DFT results

Crystal & Symmetry & System & Method & Remark & Result \\
\hline
Se in place of N at the interface of Pt(311) on GaN(10-10) & - & 0.67×10¹⁴ per cm² & r²SCAN & the reference site may not be converged; an idealized interface; this method failed its lab check on Si and Ge & E(solute at interface) − E(solute in bulk GaN) -2.20 eV \\
TaMo & Cmmm & - & r²SCAN & - & atomic volume 16.7 Å³/atom \\
Y$_{2}$Ge$_{2}$O$_{7}$ (yttrium pyrogermanate) & C2/m & (110) slab & r²SCAN+rVV10 & - & surface ionisation energy 6.80 eV \\
SrY$_{2}$IrO$_{6}$ & P2$_{1}$/c & - & r²SCAN & - & atomic volume 13.8 Å³/atom \\
BaV$_{3}$O$_{8}$ & P-1 & - & r²SCAN+U & - & atomic volume 13.3 Å³/atom \\
Na$_{2}$PtO$_{3}$ & Fddd & at T = 600 K & r²SCAN & - & κ$_{L}$,a 4.9 W/(m K); κ$_{L}$,b 5.4 W/(m K); LTC along the c-axis 5.2 W/(m K) \\
Rb$_{2}$KSnF$_{8}$ & P2/m & - & r²SCAN shifted to the HSE06 gap & - & energy at which direct absorption first reaches 1 per micrometre 4.38 eV; computed energy difference ΔE (absorption onset minus band gap) 0.28 eV; energy at which direct absorption first reaches 10 per micrometre 5.34 eV; α$_{dir}$(589 nm) 0.00 per μm; photovoltaic efficiency limit of a 0.5 μm film from direct optical transitions 0.0 % \\
Sn2Se3S & Pm & - & r²SCAN+rVV10 & - & effective mass of holes in the b direction 0.39 m₀; hole mass 21° off [10−1] 1.4 m₀; hole mass 18° off [101] 3.9 m₀ \\